r²SCAN+U run on CoYbCsO3 (Cmcm) finished: ΔE to next VB (same spin) = 0.09 eV
r2SCAN meta-GGA run on NpAg2K2S4 (C2/m) finished: ΔE to next VB (same spin) = 0.31 eV
r²SCAN+U run on CoPb2TeO6 (P-1) finished: ΔE to next VB (same spin) = 0.01 eV
r²SCAN+U run on VRb3F6 (P-1) finished: ΔE to next VB (same spin) = 0.00 eV
r²SCAN+rVV10 run on Na2USnSe4 (P2/m) finished: ΔE to next VB (same spin) = 0.03 eV
r²SCAN+rVV10 run on PuLa2K3S6 (C2/m) finished: ΔE to next VB (same spin) = 0.00 eV, absolute energy difference between the majority- and minority-spin VBMs = 1.51 eV
r²SCAN+U run on Sr2CoWO6 (P21/c) finished: ΔE to next VB (same spin) = 0.00 eV
r²SCAN+U run on MnLiHP2O7 (P-1) finished: ΔE to next VB (same spin) = 0.00 eV